Computed values

r²SCAN run on intermetallic Mg2Ni3Sn in R-3m, rhombohedral finished: quadrupole coupling size (Ni) = 12.7 MHz, highest NQR line (Ni) = 6.56 MHz, field gradient Vzz (Sn) = -16.5 ×10²¹ V/m², field gradient's asymmetry (Sn) = 0.00
r²SCAN run on strontium rhodium platinum boride (Sr2Rh4PtB4) in Fmmm, orthorhombic finished: mean Bader charge (Sr) = 1.39 e, mean Bader charge (Rh) = -0.41 e, mean Bader charge (Pt) = -0.83 e, mean Bader charge (B) = -0.08 e
r²SCAN+U run on PbMn2SnO8 in Cmmm, at 600 K finished: cubic forces at classical thermal displacements percent of harmonic = 19, four phonon percent of heat carrying phonons scattering = 13, tunnelling percent of conductivity = 6
r²SCAN+rVV10 run on indium aluminum antimonide (InAlSb2) in P-4m2, tetragonal, 600 K finished: frequency below which heat is carried (50%) = 34 cm-1, frequency below which heat is carried (90%) = 78 cm-1
HSE run on lanthanum yttrium scandium sulfide (La3YSc4S12) in Pm, monoclinic finished: theoretical smallest direct gap = 2.798 eV
r²SCAN+rVV10 run on calcium neptunium chloride (CaNp2Cl8) in C2/m, monoclinic finished: hole density of states mass = 13 m_e, effective density of valence states at 300 K = 1.2e+21 per cm³, distance to the next valence band of its spin = 0.00 eV
r²SCAN run on zirconium titanium germanide (Zr3Ti2Ge3) in P63/mcm, hexagonal finished: density = 6.72 g/cm³, energy above competing phases = -10 meV/atom, cohesive energy = 5.63 eV/atom, states at Fermi level = 0.46 per eV per atom
r²SCAN+SOC run on TaWGeSi3 in P4mm, tetragonal finished: density of states within about 0.4 eV of the Fermi level = 0.219 states/eV per atom
r²SCAN run on Ni2GaO4 in Fd-3m finished: bulk modulus = 214 GPa
r²SCAN run on aluminum silicide (Al3Si2) in R-3m, rhombohedral, (01-15) surface finished: surface energy = 0.8 J/m²
GGA-PBEsol run on cesium rubidium sulfide (Cs3Rb5S4) in Pm, monoclinic finished: static permittivity = 10
r²SCAN+rVV10 run on R-3c InF3(01-12) on P-4m2 AlInP2(100) [zincblende (110)] finished: work of separation = 1.41 J/m², shortest distance across = 1.74 Å, interface dipole = -0.129 eV
r²SCAN run on intermetallic Sr3Au4In2Ga2 in P-3m1, trigonal finished: states at the Fermi level = 0.53 per eV per atom
r²SCAN+rVV10 run on SOF2 in P21/c finished: electron density of states mass = 13 m_e, effective density of conduction states at 300 K = 1.2e+21 per cm³, distance to the next conduction band = 0.00 eV, hole mass = 8.1 m_e, hole density of states mass = 6.3 m_e, effective density of valence states at 300 K = 4e+20 per cm³
r²SCAN run on nickel copper antimonide (Ni9CuSb2) in P4/mmm, tetragonal finished: mean Bader basin volume (Ni) = 11.2 Å³, mean Bader basin volume (Cu) = 10.7 Å³, mean Bader basin volume (Sb) = 16.0 Å³
r²SCAN+rVV10 run on Fm-3m Pt(110) on Ia-3 Gd2O3(110) finished: shortest distance across = 2.03 Å, interface dipole = 3.01 eV